Computed values

With r2SCAN meta-GGA, we obtain for Tm$_2$Re$_3$Os (P6$_3$/mmc, #194) (remark: 4f moments left out) a net magnetic moment of 0.00 μB/formula unit.
With r2SCAN meta-GGA, we obtain for LaCo$_2$GeC (Cmcm, #63) a total spin moment of 0.00 μB per formula unit.
With DFT (PBE), we obtain for Mn$_3$Co$_6$Zn$_2$Sb (P$\bar{3}$m1, #164) (remark: another spin order may be lower) a magnetic moment of 12.7 μB/formula unit.
With DFT (PBEsol), we obtain for YMnSi (P4/nmm, #129) (remark: other calculations of this phase find no net moment) a magnetic moment of 1.85 μB per formula unit.
With r2SCAN+rVV10, we obtain for C1b MnPtSn a total magnetic moment per formula unit of 3.9 μB.
Calculations on Nd2InAl (P4/mmm) with PBEsol+SOC (remark: another spin order may be lower) yield a total magnetic moment per formula unit of 7.22 μB.
Calculations on Sm3SbO7 (Cmcm) with DFT (PBEsol) (remark: 4f moments left out) yield a net magnetic moment of 0.00 μB per formula unit.
Calculations on RhAuSn$_2$ (C2/m, #12) with r2SCAN meta-GGA yield a net magnetic moment of 0.00 μB per formula unit.